According to PET-OMat-S (machine-learned potential), PtNiSi2 (space group Pmc2_1) has a unit cell volume of 109.6 Å³ and a number of atoms in the cell of 8.
At the r2SCAN level, ZrIr2Zn (space group Fm-3m) shows a cell volume V of 250.4 Å³ and a number of atoms in the cell of 16.
At the rMS-RPBEl level, YPd2Zn (space group Pmma) shows a volume of the unit cell of 151.7 Å³ and a number of formula units Z of 2.
At the PBEsol level, Hf3TiN (space group Pm-3m) shows a unit cell volume (5 atoms) of 85.37 Å³.